r²SCAN predicts that PdNi9V2 (space group P4/mmm, tetragonal) has a second-order elastic constant C11 of 315 GPa, a second-order elastic constant C12 of 183 GPa, a second-order elastic constant C13 of 179 GPa, a second-order elastic constant C33 of 304 GPa, a second-order elastic constant C44 of 129 GPa and a second-order elastic constant C66 of 146 GPa.
r²SCAN predicts that PtCu5 (space group Cmmm) has a second-order elastic constant C11 of 231 GPa, a second-order elastic constant C12 of 159 GPa, a second-order elastic constant C13 of 154 GPa, a second-order elastic constant C22 of 218 GPa, a second-order elastic constant C23 of 161 GPa and a second-order elastic constant C33 of 228 GPa.
r²SCAN predicts that AgZn3C4O12 (space group C2, monoclinic) has a second-order elastic constant C44 of 34.2 GPa, a second-order elastic constant C55 of 56.1 GPa, a second-order elastic constant C66 of 49.8 GPa, a second-order elastic constant C15 of -24.6 GPa, a second-order elastic constant C25 of -21.8 GPa and a second-order elastic constant C35 of -30.1 GPa.
r²SCAN+U predicts that CrF2 (space group P21/c, monoclinic) has a second-order elastic constant C44 of 68.0 GPa, a second-order elastic constant C55 of 22.6 GPa, a second-order elastic constant C66 of 22.9 GPa, a second-order elastic constant C15 of -8.8 GPa, a second-order elastic constant C25 of 0.5 GPa and a second-order elastic constant C35 of -20.3 GPa.
r²SCAN gives MoLu2O6 (space group C2/c, monoclinic) a second-order elastic constant C46 of 10.5 GPa.
r²SCAN predicts that GaLa2Ge (space group Amm2, orthorhombic) has a second-order elastic constant C44 of 32.9 GPa, a second-order elastic constant C55 of 31.8 GPa and a second-order elastic constant C66 of 63.8 GPa.
r²SCAN+rVV10 predicts that Pr5Bi3 (space group P63/mcm) has a second-order elastic constant C11 of 108 GPa, a second-order elastic constant C12 of 49.2 GPa, a second-order elastic constant C13 of 30.8 GPa, a second-order elastic constant C33 of 101 GPa and a second-order elastic constant C44 of 30.3 GPa.
r²SCAN gives CoRh2Pt5 (space group Fmmm) a second-order elastic constant C11 of 401 GPa, a second-order elastic constant C12 of 190 GPa, a second-order elastic constant C13 of 127 GPa, a second-order elastic constant C22 of 339 GPa, a second-order elastic constant C23 of 196 GPa and a second-order elastic constant C33 of 396 GPa.
r²SCAN+rVV10 gives Ba2NBr (space group R-3m, rhombohedral) a second-order elastic constant C11 of 66.5 GPa, a second-order elastic constant C12 of 30.6 GPa, a second-order elastic constant C13 of 31.4 GPa, a second-order elastic constant C33 of 84.0 GPa, a second-order elastic constant C44 of 25.1 GPa and a second-order elastic constant C14 of 9.0 GPa.
r²SCAN gives RhPd2Te2 (space group Ibam, orthorhombic) a second-order elastic constant C11 of 178 GPa, a second-order elastic constant C12 of 82.7 GPa, a second-order elastic constant C13 of 76.5 GPa, a second-order elastic constant C22 of 180 GPa, a second-order elastic constant C23 of 89.8 GPa and a second-order elastic constant C33 of 174 GPa.
r²SCAN predicts that ScMgPt4Si2 (space group Amm2) has a second-order elastic constant C11 of 380 GPa, a second-order elastic constant C12 of 131 GPa, a second-order elastic constant C13 of 106 GPa, a second-order elastic constant C22 of 199 GPa, a second-order elastic constant C23 of 153 GPa and a second-order elastic constant C33 of 235 GPa.
r²SCAN gives SnGa2Mg (space group P4/mmm, tetragonal) a second-order elastic constant C11 of 64.6 GPa, a second-order elastic constant C12 of 51.5 GPa, a second-order elastic constant C13 of 45.4 GPa, a second-order elastic constant C33 of 74.4 GPa, a second-order elastic constant C44 of 14.8 GPa and a second-order elastic constant C66 of 3.4 GPa.
r²SCAN gives PdIrCa4 (space group C2/c, monoclinic) (remark: elastically unstable) a second-order elastic constant C46 of 6.3 GPa.
r²SCAN gives GaPdRhMn (space group I-4m2, tetragonal) a second-order elastic constant C11 of 256 GPa, a second-order elastic constant C12 of 117 GPa, a second-order elastic constant C13 of 157 GPa, a second-order elastic constant C33 of 227 GPa, a second-order elastic constant C44 of 101 GPa and a second-order elastic constant C66 of 85.3 GPa.
r²SCAN gives GaCuTeS (space group Cc, monoclinic) a second-order elastic constant C44 of 46.2 GPa, a second-order elastic constant C55 of 46.4 GPa, a second-order elastic constant C66 of 22.0 GPa, a second-order elastic constant C15 of -1.7 GPa, a second-order elastic constant C25 of 1.8 GPa and a second-order elastic constant C35 of -0.4 GPa.
r²SCAN predicts that AlY2Se (space group Cmcm, orthorhombic) has a second-order elastic constant C11 of 109 GPa, a second-order elastic constant C12 of 37.3 GPa, a second-order elastic constant C13 of 63.2 GPa, a second-order elastic constant C22 of 183 GPa, a second-order elastic constant C23 of 26.9 GPa and a second-order elastic constant C33 of 119 GPa.